* Cl1 Ga1 Te1 (Pnnm): DFT-r2SCAN electric field gradient V_zz at the Cl site 17.25 10²¹ V/m², EFG asymmetry parameter η at Cl 0.01, chlorine-35 nuclear quadrupole resonance (NQR) frequency 17.04 MHz, ³⁵Cl quadrupolar coupling constant C_Q 34.08 MHz